We ran PBEsol+SOC on AgFeSb (space group P4/nmm) (remark: another spin order may be lower) and found that its magnetic moment per formula unit is 2.43 μB.
We ran r²SCAN+rVV10 on zirconium zinc germanide (ZrZn₂Ge₂) (space group Cmcm) and found that its magnetic moment is 0.00 μB/formula unit.
When potassium sodium zirconium fluoride (KNaZrF₆) (space group P312) is calculated with DFT (PBE), the magnetic moment per formula unit is 0.00 μB.
We ran DFT (LDA) on Ti₂VWMn₄ intermetallic (space group R3̄m) and found that its M_tot per f.u. is 0.00 μ_B.